Simulation summary

| Crystal | Space group | Theory | Remark | Result |
|---|---|---|---|---|
| K₂NpSe₃ | C2/m | r2SCAN+rVV10 | - | energy above the ground-state hull 0.0 meV atom⁻¹; atomisation energy per atom 4.11 eV/atom; crystal density 5.03 g cm⁻³; E_form (SOC) -1.629 eV/atom |
| In2USnSe4 | P2/m | r2SCAN+rVV10 | - | energy above the ground-state hull 134 meV atom⁻¹; atomisation energy per atom 3.98 eV/atom; crystal density 6.48 g cm⁻³; E_form (SOC) -0.777 eV/atom |
| LiNi2O4 | Imma | r2SCAN+U | - | energy above the ground-state hull 0.0 meV atom⁻¹; crystal density 4.84 g cm⁻³ |
| NaPd₂S₃ | P-3m1 | r²SCAN | - | energy above the ground-state hull 25 meV atom⁻¹; atomisation energy per atom 3.66 eV/atom; crystal density 4.50 g cm⁻³ |
| Rb₂OsBr₂Cl₄ | Fmmm | r2SCAN+rVV10 | - | energy above the ground-state hull 3 meV atom⁻¹; atomisation energy per atom 3.42 eV/atom; crystal density 4.37 g cm⁻³; E_form (SOC) -1.379 eV/atom |
| Tl₂SrUSe₄ | P2/m | r2SCAN+rVV10 | - | energy above the ground-state hull 19 meV atom⁻¹; atomisation energy per atom 4.29 eV/atom; crystal density 7.12 g cm⁻³; E_form (SOC) -1.316 eV/atom |
| LaCr(PO4)2 | P-3 | r2SCAN+U | - | energy above the ground-state hull 21 meV atom⁻¹; crystal density 4.42 g cm⁻³ |
| CaYV₂O₆ | P2₁ | r2SCAN+U | - | energy above the ground-state hull 0.0 meV atom⁻¹; crystal density 4.92 g cm⁻³ |
| SrInGaF₆ | P312 | r²SCAN | - | energy above the ground-state hull 114 meV atom⁻¹; atomisation energy per atom 4.40 eV/atom; crystal density 3.91 g cm⁻³ |
| Tl₂AgYCl₆ | P2₁/c | r2SCAN+rVV10 | - | energy above the ground-state hull 22 meV atom⁻¹; atomisation energy per atom 3.73 eV/atom; crystal density 4.92 g cm⁻³; E_form (SOC) -1.684 eV/atom |
| Rb₃ZrF₇ | Cm | r²SCAN | - | energy above the ground-state hull 0.0 meV atom⁻¹; atomisation energy per atom 4.82 eV/atom; crystal density 3.64 g cm⁻³ |
| C₁₄H₂₀ClN | P2₁ | r2SCAN+rVV10 | - | energy above the ground-state hull 117 meV atom⁻¹; atomisation energy per atom 4.61 eV/atom; crystal density 1.27 g cm⁻³ |
| KPbBiCl₆ | P-31c | r2SCAN+rVV10 | - | energy above the ground-state hull 50 meV atom⁻¹; atomisation energy per atom 3.13 eV/atom; crystal density 3.78 g cm⁻³; E_form (SOC) -1.441 eV/atom |
| LaVO2(IO3)4·H2O | P21 | r²SCAN | - | energy above the ground-state hull 11 meV atom⁻¹; atomisation energy per atom 3.79 eV/atom; crystal density 4.81 g cm⁻³; E_form (SOC) -1.131 eV/atom |
| LiCa2HgF8 | P-1 | r²SCAN | - | energy above the ground-state hull 71 meV atom⁻¹; atomisation energy per atom 4.11 eV/atom; crystal density 4.57 g cm⁻³; E_form (SOC) -3.012 eV/atom |
| Sr₂Sn(OH)₈ | P2₁/c | r2SCAN+rVV10 | - | energy above the ground-state hull 38 meV atom⁻¹; atomisation energy per atom 4.28 eV/atom; crystal density 3.77 g cm⁻³; E_form (SOC) -1.708 eV/atom |
| Ni2Sc2O7 | Fd-3m | r²SCAN | - | energy above the ground-state hull 0.0 meV atom⁻¹; atomisation energy per atom 5.66 eV/atom; crystal density 5.03 g cm⁻³ |
| ordered Mg₀.₅Zn₀.₅Se | Pnma | r2SCAN+rVV10 | - | energy above the ground-state hull 148 meV atom⁻¹; atomisation energy per atom 3.23 eV/atom; crystal density 3.66 g cm⁻³ |
| C16H20Cl2NiO10 | P-1 | r2SCAN+rVV10 | - | energy above the ground-state hull 202 meV atom⁻¹; atomisation energy per atom 4.73 eV/atom; crystal density 1.75 g cm⁻³ |
| Li3Pm2TbSe6 | C2/m | r²SCAN | 4f levels left out | energy above the ground-state hull 1 meV atom⁻¹; crystal density 5.40 g cm⁻³ |
| Ba₃TaN₃Cl₂ | P6₃cm | r²SCAN | - | energy above the ground-state hull 0.0 meV atom⁻¹; atomisation energy per atom 5.33 eV/atom; crystal density 5.57 g cm⁻³; E_form (SOC) -1.877 eV/atom |
| CuInI3Br | P1 | r2SCAN+rVV10 | - | energy above the ground-state hull 23 meV atom⁻¹; atomisation energy per atom 2.64 eV/atom; crystal density 4.96 g cm⁻³; E_form (SOC) -0.529 eV/atom |
| Ho₃ScO₆ | R-3 | r²SCAN | 4f levels left out | energy above the ground-state hull 0.0 meV atom⁻¹; crystal density 7.63 g cm⁻³ |
| Rb₆CuF₁₂ | R-3 | r²SCAN | - | energy above the ground-state hull 58 meV atom⁻¹; atomisation energy per atom 3.25 eV/atom; crystal density 3.41 g cm⁻³ |